Calculated properties

Within r2SCAN, Na3Sr2TaO6 (sodium strontium tantalum oxide) [Fddd] is found to have a total magnetic moment per formula unit of 0.00 μB.
the Lu-V-Fe compound LuV2Fe10 [Immm] was studied in r2SCAN, where its total magnetic moment per formula unit equals 19.81 μB.